According to r2SCAN+rVV10, Cu3CdSbS5 [P3] has a magnetic moment of 0.00 μB/formula unit.
According to r2SCAN+rVV10, the silver mercury indium selenide AgHg2InSe4 [I-42m, #121] has a magnetic moment of 0.00 μB per formula unit.
At the PBEsol level, the barium uranium manganese sulfide Ba2UMnS6 [Fm-3m, #225] (remark: another spin order may be lower) shows a magnetic moment of 5.0 μB per formula unit.
At the r2SCAN level, Ta3VRu intermetallic [C2/m, #12] shows a net moment per formula unit of 0.00 μB.
According to r2SCAN, B20 iron germanide has a magnetic moment of 2.00 μB/formula unit.
According to r2SCAN+rVV10, Ba5O4F2 [P-3m1] has a total magnetic moment per formula unit of 0.00 μB.
At the r2SCAN+U level, W4O10(PO4) [P212121, #19] shows a total magnetic moment per formula unit of 0.96 μB.
According to r2SCAN+rVV10, Hf2CO2 [P-1, #2] has a total spin moment of 0.00 μB per formula unit.